Computed values

With r²SCAN, we obtain for Cu1 Hf1 Ni1 [#107] a cell volume per atom of 14 Å³ per atom. With r2SCAN+U, we obtain for manganese(II) sulfite (MnSO3) [#148] (600 K) a κ_lat of 1.5 W/m-K, an isotopically pure κph of 1.5 W/m-K, a lattice thermal conductivity of a polycrystal with 100 nm grains of 1.4 W/m-K, a lattice thermal diffusivity αL of 0.52 mm²/s, a constant-volume volumetric heat capacity ρc_v of 2.88 MJ/(m³ K) and a Cv-weighted anharmonic phonon linewidth as % of frequency of 6.4. Calculations on Pt2 Te2 Tm5 [#64] with HSE yield a cell volume per atom of 25 Å³ per atom. Calculations on Li1 Rb1 Te1 [#216] with r2SCAN+rVV10 yield an E_f of -0.9 eV/atom. With GW (G0W0 from r2SCAN), we obtain for β-tantalum oxynitride [#14] (start: r²SCAN) a calculated band gap Eg of 3.0 eV. Measurements on it find a band gap of 2.5 eV (approximate value). With r2SCAN shifted to the HSE06 gap with spin–orbit coupling, we obtain for alpha-mercury(II) iodide [#137] a long-wavelength limit of the optical refractive index n∞ of 2.36, an electronic dielectric constant of 5.57, a refractive index at 589 nm of 2.68, a long-wavelength birefringence of 0.045, a double refraction for 589 nm light of 0.078 and a photon energy hν at the 1 per micron onset of direct absorption of 1.87 eV. Experimentally, HgI2 (P42/nmc) has a refractive index of 2.5 (at 589 nm) and a size of the birefringence of 0.293 (tetragonal, at 589 nm). With r²SCAN, we obtain for Dy2CuB8O16 [P21/c] (at 600 K) a κ_lat of 2.7 W/m-K, an isotopically pure κph of 2.7 W/m-K, a lattice thermal conductivity of a polycrystal with 100 nm grains of 2.5 W/m-K, a lattice thermal diffusivity αL of 0.78 mm²/s, a constant-volume volumetric heat capacity ρc_v of 3.43 MJ/(m³ K) and a Cv-weighted anharmonic phonon linewidth as % of frequency of 3.8. Calculations on silver aluminum oxide (AgAlO2) [#194] with OFR2 yield a calculated band gap Eg of 1.6 eV. As measured, AgAlO2 (orthorhombic β, Pna21) has a band gap of 2.95 eV. Calculations on Cs2Hg2UTe4 [P2/m] with HSE yield a calculated band gap Eg of 1.3 eV. With PET-OMat-S (machine-learned potential), we obtain for Ga1 Hf1 Rh6 [#123] an elastic tensor component C44 of 126.7 GPa, a Poisson's ratio (Hill) of 0.326, a longitudinal wave velocity of the polycrystalline aggregate of 5.090 km s⁻¹, a transverse wave speed cT in a polycrystalline solid of 2.586 km s⁻¹ and a θD from the mean sound velocity of 351.6 K. Calculations on perovskite erbium chromite (600 K) with r2SCAN+U yield a median phonon MFP for thermal transport of 36 nm, a thermal-conductivity-weighted median phonon group velocity of 3.1 km s⁻¹ and a median relaxation time of heat-carrying phonons of 11 ps. Calculations on a Si vacancy in silicon diselenide (SiSe2) [#14] (site multiplicity 4, Wyckoff letter e, coordinates 0.16 0.15 0.28) with HSE (remark: further charges may be stable) yield an E(2+/0) - E_VBM of 0.03 eV, an E_CBM - E(2+/0) of 3.06 eV, an E(0/2-) - E_VBM of 2.38 eV and an E_CBM - E(0/2-) of 0.71 eV. With r²SCAN, we obtain for Cu3 Y1 Zn2 [#191] a density of states at the Fermi level of 0.51 per eV per atom. With LDA, we obtain for FeRhCoSi [F-43m] (-1% uniaxial strain along [001]) an electronic DOS in a window of about ±0.2 eV centered on the Fermi energy of 1.512 states/eV per atom, a Fermi velocity averaged over the Fermi surface of 1.880 10⁵ m/s, a spin polarisation near the Fermi level of -68.87 % and a largest atomic spin magnetic moment of 2.729 Bohr magnetons. Calculations on Sc2TiZn6 [P6/mmm] with GGA-PBEsol yield a net magnetic moment μ of 0.0 μB/atom. Calculations on Cs1 F6 Ga3 O6 Se2 [#186] (600 K) with r²SCAN yield a phonon frequency below which 50% of the heat is carried for a grain size of 100 nm of 43 cm^-1 and a phonon frequency below which 90% of the heat is carried for a grain size of 100 nm of 279 cm^-1.